DFT-r2SCAN predicts that a neutral cobalt self-interstitial (Coᵢ) in HfCoNiSi₃ (R3m, #160) (simulation box of 24 atoms) has a maximum host-atom displacement of 0.242 Å.
DFT-r2SCAN gives a neutral carbon self-interstitial (Cᵢ) in Ta₄WC₂N₃ (P3m1, #156) (simulation box of 40 atoms) a maximum host-atom displacement of 0.093 Å.
DFT-HSE06 gives a neutral vacancy on the bromine sublattice (V_Br) in CsSrBiBr₆ (P312, #149) (simulation box of 27 atoms) a maximum host-atom displacement of 0.701 Å.
r2SCAN+rVV10 gives a neutral Mo interstitial in TaMoS2Te2 (Pm) (24-atom cell) (remark: doubtful: the cells may differ in a second way, such as a distortion that only some of them made, so their differences needn't come from the stated change) a maximum host-atom displacement of 1.016 Å.
DFT-r2SCAN gives a neutral nitrogen self-interstitial (Nᵢ) in Y₂Sc₅GaN₈ (C222, #21) (simulation box of 32 atoms) a maximum host-atom displacement of 1.061 Å.
DFT-r2SCAN predicts that a neutral gallium self-interstitial (Gaᵢ) in Y₃Ru₃Ga₈ (C2/m, #12) (simulation box of 28 atoms) has a maximum host-atom displacement of 0.545 Å.